formula  space group  functional  result
Au2CuPbTe4  I-42m  PET-OMat-S (machine-learned potential)  unit cell volume 512.2 Å³; number of atoms in the cell 16; volume per atom 32.01 Å³
CdMg2ZnO4  Amm2  PBEsol  volume of the unit cell 215.7 Å³; number of formula units Z 2
Nb5Au  P-1  HSE03  unit cell volume (6 atoms) 106.7 Å³; volume per atom 17.78 Å³
Zn3TiVN5  P2_1  r2SCAN  conventional cell volume (20 atoms) 233.4 Å³; volume per atom 11.67 Å³
LuVAsO  Pmma  SevenNet-l3i5 (machine-learned potential)  unit cell volume (8 atoms) 141.6 Å³; volume per atom 17.70 Å³
In3GaP4  Pmm2  PBEsol  unit cell volume 191.8 Å³; number of formula units Z 1
C12H4N2S2  P-1  rVV10  unit cell volume 483.6 Å³; number of formula units Z 2; volume per atom 12.09 Å³
NiAs-type MoN  P63/mmc  PBE  volume of the unit cell (4 atoms) 40.59 Å³